We ran r²SCAN+rVV10 on ScAl3(BO3)4 (R32) and found that its density ρ is 3.46 g/cm3, its energy relative to competing phases is 16 meV atom⁻¹ and its cohesive energy E_c is 6.82 eV/atom.

We ran r2SCAN on Ti2Ni5Cu (I4/mmm) and found that its interband part of Im ε(ω) at a photon energy of 3 eV is 23 and its interband part of Im ε(ω) at a photon energy of 5 eV is 7.7.